Computed values

SrPdO3 in P6322 | r²SCAN+D3(BJ) | mean high-frequency relative permittivity: 4.834 | directionally averaged long-wavelength refractive index: 2.199
tetragonal CaFeF$_4$ in I4/mcm, tetragonal | r²SCAN+U shifted to the HSE06 gap | refractive index n (λ → ∞): 1.52 | ε$_∞$: 2.30 | real part of the complex refractive index at 589 nm: 1.53 | static electronic birefringence: 0.005 | birefringence at 589 nm: 0.005 | Abbe value: 74
In4GaBi3 in C2/m | r²SCAN+rVV10 | real part of the dielectric function at 633 nm: -32 | imaginary permittivity ε″ at 633 nm: 25
TbVB4 in Pbam | r2SCAN | bare intraband plasma frequency ħω_p: 1.93 eV | lowest principal unscreened plasma frequency: 1.52 eV | lowest plasmon energy: 19.80 eV | absorptance averaged over the solar spectrum in the opaque limit: 50 % | luminous transmittance of a 10 nm thick film: 27 % | width of the photon-energy range with hyperbolic dispersion: 0.00 eV
trigonal KPbInBr$_6$ in P-31c, trigonal | r²SCAN+rVV10 | number of electrons in occupied 3p states per K atom: 6.0 | normalized first moment of the occupied K 3p projected density of states about the VBM: -12.09 eV | number of electrons in occupied 6s states per Pb atom: 2.0 | normalized first moment of the occupied Pb 6s projected density of states about the VBM: -6.07 eV | number of electrons in occupied 6p states per Pb atom: 1.3 | number of electrons in occupied 5s states per In atom: 0.9
orthorhombic La$_2$CuInS$_5$ in Cmc2$_1$, orthorhombic | r2SCAN | electric field gradient V$_{zz}$ at Cu: 5.97 ×10²¹ V/m² | copper electric field gradient (EFG) asymmetry parameter: 0.34 | abs(C$_Q$) for Cu: 31.8 MHz | highest NQR transition frequency for Cu: 16.2 MHz | electric field gradient V$_{zz}$ at In: -3.00 ×10²¹ V/m² | indium electric field gradient (EFG) asymmetry parameter: 0.80
rhombohedral TlZn$_2$PuCl$_8$ in R-3, rhombohedral | r²SCAN+U | number of electrons in occupied 6s states per Tl atom: 2.0 | normalized first moment of the occupied Tl 6s projected density of states about the VBM: -3.82 eV | number of electrons in occupied 6p states per Tl atom: 0.6 | number of electrons in occupied 3d states per Zn atom: 10 | normalized first moment of the occupied Zn 3d projected density of states about the VBM: -5.94 eV | number of electrons in occupied 6d states per Pu atom: 1.7
tetragonal Ti$_2$Pt$_9$Sb in P4/mmm, tetragonal | r2SCAN | optical absorption per unit volume of a small spherical particle in water between 400 and 700 nm: 6.9 μm²/μm³ | optical absorption per unit volume of a small spherical particle in water between 700 and 1350 nm: 3.1 μm²/μm³